Simulation summary

With r2SCAN, we obtain for L12 Rh3Ta (#221) a phonon entropy S_ph(50 K) of 8.4 J/(mol K), a phonon entropy S_ph(100 K) of 38.8 J/(mol K), a phonon entropy S_ph(200 K) of 92.4 J/(mol K), a phonon entropy S_ph(298 K) of 128.8 J/(mol K), a phonon entropy S_ph(600 K) of 196.8 J/(mol K) and a phonon entropy S_ph(1000 K) of 247.2 J/(mol K).
With PBEsol+DMFT at 600 K with a fixed double counting, we obtain for SnTi3 (#221) a percentage of magnetic-ion-derived states at the poorer edge of the DMFT gap E_g, reported as 0 if E_g is zero or set by a wide band of 0.00 % and an electronic heat capacity coefficient by DMFT of 18.64 mJ/(mol K²).